DFT results

We ran r²SCAN on an electron trapped by its own lattice distortion in tetragonal Zn3BeS4 (space group I-42m) (remark: no self-trapped carrier was found) and found that its E_trap is 0.00 eV.
When a self-trapped hole (STH) in 15R-ZnS is calculated with r²SCAN (remark: no self-trapped carrier was found), the E_trap is 0.00 eV.
When a self-trapped hole (STH) in orthorhombic Li2Mg2(SO4)3 (space group Pbcn) is calculated with r²SCAN, the E_trap is 1.05 eV, the height of the level above the top of the valence band is 2.71 eV and the energy cost of the lattice distortion is 1.66 eV.
When an electron trapped by its own lattice distortion in trigonal Ag2ScInO4 (space group P-3m1) is calculated with r²SCAN (remark: no self-trapped carrier was found), the E_trap is 0.00 eV.
We ran r2SCAN+rVV10 on an electron trapped by its own lattice distortion in monoclinic C8H7KO2S (space group P21/c) and found that its E_trap is 0.57 eV, its trap level below the conduction band edge is 1.45 eV, its energy cost of the lattice distortion is 0.88 eV and its activation energy for hopping is 0.18 eV.
We ran r2SCAN+rVV10 on an electron trapped by its own lattice distortion in cubic Ag3TaS4 (space group P-43m) (remark: no self-trapped carrier was found) and found that its E_trap is 0.00 eV.
When a self-trapped hole in 1T-PtS2 (space group P-3m1) is calculated with r2SCAN+rVV10 (remark: no self-trapped carrier was found), the E_trap is 0.00 eV.
When an electron trapped by its own lattice distortion in monoclinic InGa2Sb3 (space group Cc) is calculated with r2SCAN+rVV10 (remark: no self-trapped carrier was found), the E_trap is 0.00 eV.